Q: What does r2SCAN meta-GGA give for Gd2Be2GeSi (P-6m2)?
A: The states at the Fermi level is 0.40 per eV per atom.

Task: estimate the GGA-PBEsol result for SmCuO2 (R-3m).
Answer: density of states within about 0.2 eV of the Fermi level 1.393 states/eV per atom, mean Fermi velocity 0.644 10⁵ m/s, spin polarisation near the Fermi level 100 % and largest spin moment on one atom 5.058 μB